r²SCAN, harmonic, at constant volume predicts that Ni4CuBe8 [R-3m] has a harmonic heat capacity at 298 K by r2SCAN of 246 J/(mol K).
PBEsol+DMFT predicts that Ti2Cl3Br3 [Amm2] ((010) in-plane biaxial strain of +1.5%) has an electronic heat capacity coefficient γ of 36.256 mJ/(mol K²).
r2SCAN meta-GGA predicts that CaCo6Ga6 [Immm] has an energy above hull of 12 meV/atom, a cohesive energy of 3.89 eV/atom, a states at Fermi level of 0.42 per eV per atom, an unenhanced Sommerfeld coefficient of 12.9 mJ/(mol K²) and a density of 7.50 g/cm³.
r2SCAN meta-GGA predicts that Ni7Si3 amorphous alloy (remark: a learned potential made the glass) has a states at Fermi level of 0.56 per eV per atom and a bare Sommerfeld coefficient of 1.6 ×10⁻⁴ k_B/K per atom.
r2SCAN meta-GGA gives AgMg2GaS4 [I-42m] an isochoric heat capacity (50 K) of 48.8 J/(mol K), an isochoric heat capacity (100 K) of 99.2 J/(mol K), an isochoric heat capacity (200 K) of 156.8 J/(mol K), an isochoric heat capacity (298 K) of 177.6 J/(mol K), an isochoric heat capacity (600 K) of 193.6 J/(mol K) and an isochoric heat capacity (1000 K) of 197.6 J/(mol K).
r2SCAN meta-GGA predicts that SrFeIrP2 [I-4m2] has an energy above hull of 74 meV/atom, a cohesive energy of 4.91 eV/atom, a states at Fermi level of 0.75 per eV per atom, an unenhanced Sommerfeld coefficient of 8.80 mJ/(mol K²), a density of 7.27 g/cm³ and a formation energy with spin-orbit coupling of -0.833 eV/atom.
r²SCAN, quasi-harmonic to first order, at constant pressure, with the electrons' part, if any gives LuMoO4 [P-1] a heat capacity at constant pressure at 300 K by r2SCAN of 113.4 J/(mol K).
r²SCAN, harmonic, at constant volume predicts that Sc6TeO12 [R-3] has a harmonic heat capacity at 298 K by r2SCAN of 352 J/(mol K).